DFT results

Crystal & Space group & Functional & Result \\
\hline
Co$_2$NiPt$_6$ & Fmmm & DFT-r2SCAN & cell volume V 502.6 Å³; number of atoms in the cell 36 \\
Cu$_2$CdSnS$_4$ & Ama2 & MACE-MPA-0 (machine-learned potential) & cell volume V 700.4 Å³; number of formula units Z 4 \\
CsLiTlBi & R3m & DFT-HSE06 & unit-cell volume (hexagonal axes, 12 atoms) 457.2 Å³ \\
CSi4 & C2/m & GFN1-xTB (tight binding) & volume of the conventional unit cell 341.5 Å³; number of formula units Z 4; volume per atom 17.08 Å³ \\